Ca2ScWO6 (P21/c, no. 14) by r2SCAN+U -> vibrational entropy at 50 K 9 J/(mol K), vibrational entropy at 100 K 44 J/(mol K), vibrational entropy at 200 K 126 J/(mol K), vibrational entropy at 298 K 198 J/(mol K), vibrational entropy at 600 K 350 J/(mol K), vibrational entropy at 1000 K 472 J/(mol K)